{"formula": "Ba3O9Y4", "sg": "#146", "xc": "DD-RSH-CAM with spin-orbit coupling", "calculated DD-RSH-CAM minimum direct gap minus fundamental gap [eV]": 0.00}
{"formula": "K2S5", "sg": "#19", "xc": "DD-RSH-CAM", "calculated DD-RSH-CAM minimum direct gap minus fundamental gap [eV]": 0.08}
{"formula": "CuNiSbS3", "sg": "P212121", "xc": "DD-RSH-CAM with spin-orbit coupling", "calculated DD-RSH-CAM minimum direct gap minus fundamental gap [eV]": 0.12}
{"formula": "scheelite-type LuVO4", "sg": "I41/a", "xc": "DD-RSH-CAM with spin-orbit coupling", "calculated DD-RSH-CAM minimum direct gap minus fundamental gap [eV]": 0.00}
{"formula": "BaSeO3", "sg": "R3m", "xc": "DD-RSH-CAM with spin-orbit coupling", "calculated DD-RSH-CAM minimum direct gap minus fundamental gap [eV]": 0.00}
{"formula": "β-quartz-type AlO4P", "xc": "DD-RSH-CAM", "calculated DD-RSH-CAM minimum direct gap minus fundamental gap [eV]": 0.01}
{"formula": "BaTi4O9", "sg": "Pmmn", "xc": "DD-RSH-CAM with spin-orbit coupling", "calculated DD-RSH-CAM minimum direct gap minus fundamental gap [eV]": 0.26}